DFT results

Na2BeTe2 [Ibam] by HSE06 hybrid DFT => calculated minimum direct band gap 3.16 eV, calculated SOC-corrected band gap 2.71 eV, calculated smallest direct gap including spin–orbit coupling (SOC) 2.89 eV